DFT-PBEsol run on delafossite CuInO2 [R-3m] (remark: doubtful) finished: hole mass (harmonic mean over directions) = 3.155 m_e